Computed values

compound; symmetry; system; method; remark; result
In3GaN4; P-4m2; neutral In vacancy (site 2 of 2), 32-atom cell; r2SCAN+rVV10; -; "total magnetic moment per cell 3 Bohr magnetons; largest single-site spin moment (m_max) 0.620 Bohr magnetons"
Rb2MoO2F4; Ama2, #40; rubidium-site vacancy (VRb), on the 4b lattice site at 0.25, 0.05, 0; r2SCAN with HSE06 band edges; further charges may be stable; "zero-phonon energy for electron capture at a centre of charge 0 3.34 eV; relaxation energy E_rel (electron capture, initial charge 0) 1.68 eV; mean phonon energy of the q → q − 1 electron-capture transition with q = 0 54 meV; HR factor S, lower limit (e⁻ capture, charge state 0) 31.1; classical CC-diagram barrier to nonradiative electron trapping by a defect of charge 0 0.41 eV; peak emission energy Eem for electron capture at charge 0 (if radiative) 1.66 eV"
Pnma Na2S5(001) on Pnna GeAsSe(001); -; -; r2SCAN+rVV10 with HSE06 band edges; -; "valence band offset of the film with respect to the substrate 0.46 eV; conduction band offset of the film with respect to the substrate 0.96 eV"
ScRuAl5; P4/mmm, #123; -; PET-OMat-S (machine-learned potential); without LO-TO splitting; highest Γ-point phonon frequency 361 cm-1
Sr2RhAgN; P4/mmm, #123; -; r²SCAN; -; "Vzz(Sr) -10.3 ×10²¹ V/m²; EFG asymmetry parameter η at the Sr site 0.19; magnitude of e²qQ/h at the Sr site 75.7 MHz; frequency of the uppermost Sr NQR line 12.6 MHz; Vzz(Rh) -14.7 ×10²¹ V/m²; EFG asymmetry parameter η at the Rh site 0.00"
Na2MgCl4; Pbam, #55; -; r²SCAN; -; formation energy -2.12 eV/atom
amorphous Hf56Zr39Ti5 oxide; -; -; r2SCAN+rVV10; a learned potential made the glass; "high-frequency dielectric constant 4.58; ε_static 22.1"
CaMg2Sb2; P-3m1, #164; p-type carriers; HSE06 with spin–orbit coupling; -; "Seebeck coefficient S at T = 600 K and doping concentration 1e+18 cm⁻³ 475 μV K⁻¹; Seebeck coefficient S at T = 600 K and doping concentration 1e+19 cm⁻³ 285 μV K⁻¹; Seebeck coefficient S at T = 600 K and doping concentration 1e+20 cm⁻³ 133 μV K⁻¹"
cubic Li2S (111)/trigonal CaZn2P2 (0001) junction, fit 2; -; -; r2SCAN+rVV10 with HSE06 band edges; -; "valence band offset of the film with respect to the substrate -1.53 eV; conduction band offset of the film with respect to the substrate 1.30 eV"
Sc2ZrAl3; Imma, #74; -; r²SCAN; -; bulk modulus 90 GPa
α-quartz SiO2; P3221, #154; nitrogen–sulfur defect pair (NO–SO); HSE; "the host may rearrange around N_O–S_O(+3); N_O–S_O(+3) may not be converged; S_O(+2) may not be converged; the host may rearrange around S_O(+2)"; association energy (positive if bound) for Fermi energy at the valence band edge 1.73 eV
Sr8AgGa2; Cm, #8; -; r²SCAN; -; "Js 0.022 T; spin polarization of the density of states at the Fermi level 35 %"
MnFe2Rh3; P4/mmm, #123; -; r²SCAN; -; "C11 317 GPa; C12 139 GPa; C13 138 GPa; C33 305 GPa; C44 122 GPa; C66 121 GPa"
CaYPd5P2; P4/mmm, #123; -; r²SCAN; -; "mean Bader charge on calcium atoms 1.34 e; mean Bader charge on yttrium atoms 1.85 e; mean Bader charge on palladium atoms -0.47 e; mean Bader charge on phosphorus atoms -0.41 e"
Ca2BiZnO5; Cmc21; -; r²SCAN; may be too low, without LO-TO splitting; highest lattice vibrational frequency 562 cm-1
BaAuAl6; P4/mmm, #123; -; r²SCAN; -; "plasma frequency 4.25 eV; Fermi-surface rms average of vF 7.82 ×10⁵ m/s; resistivity–mean free path product (ρλ) 23.0 ×10⁻¹⁶ Ω m²; minimum plasma frequency 3.29 eV; largest intraband plasma frequency 4.65 eV; figure of merit ρλ along the optimal transport axis 20.0 ×10⁻¹⁶ Ω m²"
La2NTe; Cccm, #66; -; r2SCAN+rVV10; -; "C11 71.3 GPa; C12 30.8 GPa; C13 29.6 GPa; C22 80.6 GPa; C23 20.8 GPa; C33 122 GPa"
Ga2Al2N3P; P3m1, #156; -; GGA-PBEsol; -; frequency of the lowest Γ-point optical mode (negative values denote imaginary frequencies) 70.70 cm-1
BNH5Cl; Cmc21, #36; -; HSE06+BSE; -; 50th-percentile optical transition energy 9.181 eV
Y4Ni3Ge; Pmm2, #25; -; r²SCAN; -; "C44 30.5 GPa; C55 21.5 GPa; C66 40.1 GPa"
Ni(VO)2(PO4)2; P21/c, #14; -; HSE; -; theoretical Eg^dir 3.33 eV
Pd3BBi; Pm-3m; -; r²SCAN; -; "palladium 4d density of states at the Fermi energy per eV per palladium atom 0.27; boron 2p density of states at the Fermi energy per eV per boron atom 0.66; bismuth 6s density of states at the Fermi energy per eV per bismuth atom 0.11; bismuth 6p density of states at the Fermi energy per eV per bismuth atom 0.40"
SrRuGa; P4/nmm, #129; (101) face, t_film = 15.1 Å; MS1; doubtful: it includes the strain energy of another functional's geometry; specific surface energy 1.08 J m⁻²
TaVWRu; P4mm; -; MS0; -; atomic volume 14.9 A^3/atom
Hf2AsS2; R-3m, #166; -; r2SCAN+rVV10; -; D(EF) with spin-orbit interaction 0.32 per eV per atom
F-43m ZnS(100) on P42/nmc ZrO2(100); -; -; r2SCAN+rVV10; -; "work of separation (WoS) 1.21 J m⁻²; minimum distance across the interface d_min 1.94 Å; interfacial dipole shift 1.30 eV"
tetragonal ZnF2 (110)/zinc-blende ZnTe (110) junction; -; -; r2SCAN+rVV10 with HSE06 band edges; -; "valence band offset of the film with respect to the substrate -4.72 eV; conduction band offset of the film with respect to the substrate -0.600 eV"
NiAg2Mn2O6; R3, #146; at 4 GPa; HSE; -; largest single-site spin moment (m_max) 2.975 Bohr magnetons
BaGa3Al4; P4/mmm, #123; -; r²SCAN; -; "spectral width of the indefinite-permittivity range 0.00 eV; mean imaginary part of the interband dielectric function from 800 to 2500 nm 40"
Ti4NiRh3; P4/mmm, #123; -; r²SCAN; -; "C11 272 GPa; C12 150 GPa; C13 171 GPa; C33 253 GPa; C44 51.6 GPa; C66 52.4 GPa"
CuGa2AsTe2; I-4m2, #119; (001) face; r2SCAN+rVV10; -; "semilocal electron affinity χ = E_vac − EC 3.87 eV; surface ionization energy (IE) calculated with a semilocal XC functional 4.42 eV"
YMnRuSi2; I-4m2; -; r²SCAN; -; "C11 241 GPa; C12 102 GPa; C13 91.9 GPa; C33 239 GPa; C44 100 GPa; C66 101 GPa"